Simulation summary

Crystal, Space group, Method, Result
Ca2TaN3, "C2/c, monoclinic", HSEsol, unit-cell volume 359.4 Å³; number of formula units Z 4; volume per atom 14.97 Å³
VAu2, "C2/m, monoclinic", GGA-PBEsol, unit-cell volume 188.0 Å³; number of atoms in the cell 12; volume per atom 15.67 Å³
TaCo2, "Fd-3m, cubic", GGA-PBEsol, unit-cell volume 293.2 Å³; number of atoms in the cell 24
SrPdF6, "R-3m, rhombohedral", r²SCAN, "unit-cell volume (hexagonal axes, Z = 3) 313.9 Å³; volume per atom 13.08 Å³"
LiMnFeO3, "C222_1, orthorhombic", r²SCAN, unit-cell volume (Z = 4) 275.8 Å³
B2 NiAl, Pm-3m, GGA-PBE, unit-cell volume (2 atoms) 24.22 Å³; volume per atom 12.11 Å³
KBaAs, "F-43m, cubic", SOGGA, unit-cell volume 454.7 Å³; number of formula units Z 4
δ-AuSn, P63/mmc, optB86b-vdW, unit-cell volume 93.00 Å³; number of formula units Z 2; volume per atom 23.25 Å³
AlB7N8, "Cm, monoclinic", GGA-PBE, unit-cell volume (Z = 2) 207.7 Å³; volume per atom 6.492 Å³
TiW3, "C2/m, monoclinic", PET-OMAD-S (machine-learned potential), unit-cell volume 250.1 Å³; number of formula units Z 4
YMnSiO5, "C2/c, monoclinic", r²SCAN, unit-cell volume (32 atoms) 361.6 Å³
ZrRh2Ga, "Immm, orthorhombic", r²SCAN, unit-cell volume (8 atoms) 124.1 Å³; volume per atom 15.51 Å³